DFT results

1. hcp Ni [P63/mmc]: DFT (PBE) unit cell volume (2 atoms) 21.80 Å³
2. Ti₂SiO₆ [#2]: r²SCAN+rVV10 unit-cell volume (Z = 4) 406.4 Å³
3. InAl3Te6 [P32]: r²SCAN+rVV10 volume of the conventional unit cell 982.8 Å³, number of formula units Z 3, volume per atom 32.76 Å³
4. SnHfO₄ [#65]: RPBE cell volume (Z = 2) 157.9 Å³, volume per atom 13.16 Å³
5. ZrHfGeN [#160]: DFT (PBEsol) unit cell volume (hexagonal axes) 183.7 Å³, number of atoms in the cell 12
6. V₂CP MAX phase: DFT (PBEsol) unit cell volume 86.24 Å³, number of formula units Z 2, volume per atom 10.78 Å³
7. CrMo₂Si [#40]: r2SCAN meta-GGA unit-cell volume (16 atoms) 216.7 Å³
8. Mg₂CrH₆ [#15]: r2SCAN meta-GGA unit cell volume 312.1 Å³, number of formula units Z 4
9. B₈P₆SbAs [#38]: r2SCAN meta-GGA unit cell volume 402.4 Å³, number of formula units Z 2
10. Cu₃Fe₄(PO₄)₆ [#2]: r²SCAN+U conventional cell volume (37 atoms) 407.0 Å³
11. Mg2Cd4S5Se [Pmm2]: HSE06 hybrid DFT unit cell volume 239.0 Å³, number of formula units Z 1, volume per atom 19.92 Å³
12. SrTiO3 [R-3]: rigid-ion Morse (force field) volume of the unit cell (hexagonal axes) 410.8 Å³, number of atoms in the cell 30
13. Ca₂Ni₁₂P₇ [#174]: r2SCAN meta-GGA unit cell volume (21 atoms) 256.4 Å³, volume per atom 12.21 Å³
14. W₂ZrPd₄Ge₂Si₂ [#71]: HSE06 hybrid DFT volume of the unit cell (Z = 2) 337.9 Å³, volume per atom 15.36 Å³
15. Ti₂Au [#139]: HSE06 hybrid DFT cell volume 101.3 Å³, number of atoms in the cell 6, volume per atom 16.89 Å³
16. Hf₃TaV₈ [#156]: r2SCAN meta-GGA volume of the conventional unit cell (Z = 1) 191.9 Å³
17. ZnB4Sb3 [P1]: r²SCAN+rVV10 unit cell volume 432.7 Å³, number of formula units Z 3, volume per atom 18.03 Å³
18. wurtzite cadmium selenide [#186]: PET-OMat-S (machine-learned potential) unit cell volume 119.6 Å³, number of atoms in the cell 4
19. LiAgMgC₂O₆ [#1]: SevenNet-l3i5 (machine-learned potential) cell volume V 122.3 Å³, number of atoms in the cell 11
20. gallium phosphide: GFN1-xTB (tight binding) volume of the conventional unit cell 180.2 Å³, number of formula units Z 4
21. Ni3Bi2S2 [R-3m]: r2SCAN meta-GGA conventional cell volume (hexagonal axes, Z = 3) 377.8 Å³
22. Na3GeSe3 [P21/c]: r²SCAN+rVV10 conventional cell volume 701.4 Å³, number of atoms in the cell 28
23. LiCuAl [#74]: r2SCAN meta-GGA volume of the unit cell 177.8 Å³, number of atoms in the cell 12
24. Ba2BiTaO6 [Pmm2]: vdW-DF2 unit cell volume (Z = 1) 190.4 Å³, volume per atom 19.04 Å³
25. WC-type NbN [P-6m2]: PET-OMat-S (machine-learned potential) conventional cell volume 22.22 Å³, number of formula units Z 1, volume per atom 11.11 Å³
26. MgCd2HgO4 [Cmmm]: r²SCANh volume of the conventional unit cell 199.4 Å³, number of formula units Z 2
27. Ba6Zr4O13 [P4/mmm]: r2SCAN meta-GGA cell volume 395.1 Å³, number of formula units Z 1
28. CaOsS₃ [#140]: MACE-MPA-0 (machine-learned potential) cell volume 379.7 Å³, number of atoms in the cell 20
29. Zr3C [P-3m1]: r2SCAN meta-GGA cell volume 76.12 Å³, number of formula units Z 1, volume per atom 19.03 Å³
30. MnCo2Tl3 [P4/mmm]: SevenNet-0 (machine-learned potential) cell volume V (Z = 1) 109.7 Å³
31. WTiC₂ [#25]: DFT (PBEsol) unit cell volume 41.73 Å³, number of formula units Z 1
32. In2GaScN4 [I-4]: DFT (PBE) cell volume (16 atoms) 232.3 Å³